Computed values

GGA-PBEsol predicts that HfZr$_{3}$O$_{8}$ [R$\bar{3}$m] has a volume of the unit cell (hexagonal axes, 36 atoms) of 387.7 Å³ and a volume per atom of 10.77 Å³.
PET-OMAD-S (machine-learned potential) gives monoclinic Al2 Ga1 In1 P2 Sb2 [Cm, #8] a cell volume V (16 atoms) of 407.5 Å³ and a volume per atom of 25.47 Å³.
r²SCAN gives Zr$_{2}$BeSi [P2$_{1}$/m] a volume of the conventional unit cell of 136.4 Å³, a number of formula units Z of 2 and a volume per atom of 17.05 Å³.
r²SCAN predicts that TaMo6 [I4/mmm] has a volume of the conventional unit cell (Z = 2) of 222.9 Å³.